DFT-r2SCAN gives Rb17Gd5O16 (space group P-1) (remark: the magnetic order is undecided) a magnetization M of 0.0 μB per atom.

DFT-r2SCAN predicts that Y2NiGe3 (space group P6/mmm) has a magnetization M of 0.0 μB per atom.

DFT-PBE predicts that LuNiGe2 (space group Immm) has a magnetization M of 0.0 μB per atom.

DFT-r2SCAN predicts that Ba2UO2Br2F4 (space group I4/mmm) has a magnetization M of 0.0 μB per atom.